## Hf3V2Te10 (P-3m1)
PBE+D3(BJ) results
remark: another spin order may be lower
magnetic moment per formula unit: 2.50 μB

## Al2SiSe (I-42d)
hybrid DFT (HSE06) results
total spin moment: 0.00 μB per formula unit

## VSbO4 (I41md)
r2SCANh results
total moment μ_tot: 2.00 μB per formula unit

## Cs2NaSb (P63/mmc)
BEEF-vdW results
total spin moment per formula unit: 0.00 μB

## Y2CoRu3 (R-3m)
DFT (r2SCAN) results
total spin moment: 0.82 μB/formula unit

## Na2Sn(BO3)2 (R-3)
DFT (r2SCAN) results
total spin moment: 0.00 μB/formula unit

## Pd3Sn2Ge (P21/c)
DFT (r2SCAN) results
net magnetic moment: 0.00 μB/formula unit

## InNb3O9 (Pc)
r2SCAN+rVV10 results
magnetic moment: 0.00 μB/formula unit

## Na3VH6 (R-3)
DFT (LDA) results
remark: another spin order may be lower
total spin moment: 2.0 μB per formula unit

## MoO3 (molybdenum(VI) oxide) (Cc)
r2SCAN+rVV10 results
net magnetic moment: 0.00 μB/formula unit

## Pb4MgSe5 (C2/m)
r2SCAN+rVV10 results
net moment per formula unit: 0.00 μB

## HfRuGe (Ima2)
DFT (PBE) results
net magnetic moment: 0.00 μB per formula unit

## C15 HfCo2 (Fd-3m)
DFT (r2SCAN) results
net moment: 2.04 μB/formula unit

## GaZr6N4 (P63/mmc)
DFT (r2SCAN) results
total magnetization per formula unit: 0.00 μB

## orthorhombic sodium tantalum oxide (Pnma)
hybrid DFT (HSE06) results
total magnetic moment per formula unit: 0.00 μB

## Ra2GaF7 (C2/m)
r2SCAN+rVV10 results
magnetic moment: 0.00 μB per formula unit

## Mn3Co2NiSi6 (Cmmm)
DFT (r2SCAN) results
remark: another spin order may be lower
magnetic moment: 5.39 μB/formula unit

## LaCuSiTe4 (Cc)
HSE06+D3 results
net moment: 0.00 μB/formula unit

## FeCoSi2 (P21)
DFT (r2SCAN) results
magnetic moment: 1.05 μB/formula unit

## Ba3Cr2O6 (I4/mmm)
PBE+U results
remark: another spin order may be lower
magnetic moment: 6.00 μB per formula unit

## rock salt terbium monosulfide
DFT (r2SCAN) results
remark: 4f moments left out
net moment per formula unit: 0.00 μB

## OsCl4 (Cmmm)
HSE06+D3 results
total spin moment: 0.00 μB/formula unit

## As2S3 (arsenic(III) sulfide) (P31m)
vdW-DF-cx results
net moment: 0.00 μB/formula unit

## Pd3Bi2 (Cmcm)
DFT (r2SCAN) results
net magnetic moment: 0.00 μB/formula unit

## Sn2Ge9Si4 (C2221)
r2SCAN+rVV10 results
total magnetic moment: 0.00 μB/formula unit

## SnCdTiTe4 (R3m)
rVV10 results
total spin moment: 0.40 μB per formula unit

## hexagonal Ge2Sb2Te5 (P-3m1)
rev-vdW-DF2 results
total magnetic moment per formula unit: 0.00 μB

## BaMn2C2 (I4/mmm)
DFT (PBEsol) results
remark: other calculations of this phase find no net moment
net moment: 1.91 μB/formula unit

## Ir3Sn3Si4 (Im-3m)
DFT (PBE) results
total magnetic moment per formula unit: 0.00 μB

## LaCrTeO6 (P-31c)
r2SCAN+rVV10 results
total spin moment: 0.00 μB per formula unit

## Rh2NbIn (I4/mmm)
revTPSS results
total magnetic moment per formula unit: 0.00 μB

## 1T'-TaTe2 (C2/m)
vdW-DF-cx results
magnetic moment: 0.00 μB/formula unit